Calculations on N4NbTi2V [Cmmm] with PET-MAD-S 1.6 (machine-learned potential) yield an E_form of -1.57 eV per atom.
With r²SCAN+U, we obtain for CoMnTeO6 [P42nm] an E_form of -1.46 eV per atom.
With PBEsol, we obtain for AuBiIn [P4/nmm] an E_form of -0.12 eV per atom.
With r2SCAN, we obtain for In5IrSr [P4/mmm] an E_form of -0.40 eV per atom.
With PBEsol, we obtain for BMgRh6Ti [F-43m] an E_form of -0.52 eV per atom.
With r²SCAN+rVV10, we obtain for ZnInAsTe [Pmn21] an E_form of -0.44 eV per atom.
With r2SCAN, we obtain for Ru3Ti2W3 [P4/mmm] an E_form of -0.32 eV per atom.
Calculations on ordered Ba0.5Ca0.5Al2O4 [Imm2] with r2SCAN yield an E_form of -3.34 eV per atom.
With PBE, we obtain for Al3P2Sb [P3m1] an E_form of -0.42 eV per atom.
Calculations on AlAuS2 [I-42d] with r2SCAN yield an E_form of -0.71 eV per atom.
Calculations on Bi2Mg3 [R32] with PBE yield an E_form of -0.17 eV per atom. As measured, Bi2Mg3 (P-3m1) has a formation enthalpy of -36.5 kcal/mol, or -0.317 eV/atom.
With r2SCAN, we obtain for antiperovskite Ca3GeN an E_form of -0.87 eV per atom.